DFT results

[r²SCAN+rVV10] Hg2ZnSe3 (Imm2, no. 44): Debye mean of the sound speeds = 1.68 km/s, highest sound speed in any direction = 3.54 km/s, lowest sound speed in any direction = 1.11 km/s, acoustic impedance of a polycrystal = 24.2 MRayl, least lattice thermal conductivity at 300 K by Cahill's model = 0.38 W/(m K)
[r²SCAN+U] α-Cu3V2O8 (P-1): Debye mean of the sound speeds = 2.97 km/s, highest sound speed in any direction = 7.14 km/s, lowest sound speed in any direction = 1.81 km/s, acoustic impedance of a polycrystal = 23.6 MRayl, least lattice thermal conductivity at 300 K by Cahill's model = 1.01 W/(m K)